formula	space group	case	method	remark	result	experiment
In₂CuAgSe₄	No. 82	-	r²SCAN+rVV10	-	B0 59 GPa	-
Mo₂C	No. 162	C and Mo on each other's sites, charge: 0	r²SCAN	ends as another defect, in which an exchanged atom lies far from the site that it was given	total energy change on exchanging the positions of two nearby atoms 8.87 eV	-
Ti₅CuBiSr₅O₁₈	No. 143	-	r²SCAN	-	ΔEf -3.01 eV atom⁻¹	-
PbO₂	No. 12	-	r²SCAN	-	ΔEf -0.92 eV atom⁻¹	PbO2 (P42/mnm): formation enthalpy -66.1 kcal/mol (298 K)
Na₃H₂F	No. 139	-	HSE06	-	calculated Eg^dir 6.108 eV	-
Pt3In2	P63/mmc	electrons	r²SCAN + SOC	The undoped crystal's own electrons and holes change the coefficient by 10 μV/K or more up to 10²¹ per cm³ at 300 K, up to 10²¹ at 600 K and up to 10²¹ at 900 K, and the second set's often at heavier doping and lower temperature too. Those values, of which some even have their sign reversed, hang on the overlap, and on giving electrons and holes the same relaxation time	absolute Seebeck coefficient S(T = 300 K) at doping level N = 1e+18 cm⁻³ 3 μV K⁻¹; absolute Seebeck coefficient S(T = 300 K) at doping level N = 1e+19 cm⁻³ 3 μV K⁻¹; absolute Seebeck coefficient S(T = 300 K) at doping level N = 1e+20 cm⁻³ 0 μV K⁻¹; absolute Seebeck coefficient S(T = 300 K) at doping level N = 1e+21 cm⁻³ -19 μV K⁻¹	-
Ga₄ZnAg₄	No. 139	-	r²SCAN	-	ρλ product along the least favorable axis 14.6 ×10⁻¹⁶ Ω m²	-
ZrTb₂K₂S₆	No. 12	-	r²SCAN+rVV10	-	Zr–S nearest-neighbor distance 2.59 Å; Tb–S nearest-neighbor distance 2.74 Å; K–S nearest-neighbor distance 3.15 Å	-
AgGaSnSe4	I-4	-	derived from AMSET without the carriers' screening of phonons (r²SCAN's bands fitted to HSE06's, with spin-orbit coupling), and from the phonons' Boltzmann equation (r²SCAN+rVV10)	-	peak n-type ZT at 900 K with the lattice thermal conductivity scaled from 300 K 0.62	-
Ba2BiInO6	Fm-3m	-	r²SCAN	-	principal component of the electric field gradient at the barium site 0.00 ×10²¹ V/m²; principal component of the electric field gradient at the bismuth site 0.00 ×10²¹ V/m²; principal component of the electric field gradient at the indium site 0.00 ×10²¹ V/m²; principal component of the electric field gradient at the oxygen site 11.8 ×10²¹ V/m²; asymmetry parameter η of the O EFG tensor 0.00; O quadrupolar coupling constant CQ (absolute value) 7.31 MHz	-
GeNb₃S₆	No. 193	-	HSE06 + SOC	-	intrinsic Seebeck coefficient along the a axis at 300 K 10 μV K⁻¹; intrinsic Seebeck coefficient along the a axis at 600 K 20 μV K⁻¹; intrinsic Seebeck coefficient along the a axis at 900 K 30 μV K⁻¹; Sc (undoped, 300 K) 18 μV K⁻¹; Sc (undoped, 600 K) 43 μV K⁻¹; Sc (undoped, 900 K) 76 μV K⁻¹	-
Ac(111) [Fm-3m] covered by Li(100) [Im-3m]	-	-	r²SCAN+rVV10	-	work of separation W_sep 1.04 J m-2; shortest interatomic distance across the interface 3.45 Å; work function of Li minus that of Ac -0.109 eV	-
Zn₃Rh₄Sc	No. 166	-	r²SCAN	-	ε2^inter(3 eV) 14; ε2^inter(5 eV) 9.1	-
Ba2Zn2As2O	C2/m	-	r²SCAN	-	cell volume per atom 22.8 A^3/atom	-
Pb4SF6	R-3m	-	DD-r²SCANH with spin-orbit coupling	-	calculated energy gap 3.21 eV	-
rutile HfO₂	-	-	r²SCAN	-	calculated Eg^dir 4.527 eV	HfO2 (phase not stated): smallest direct gap 5.9 eV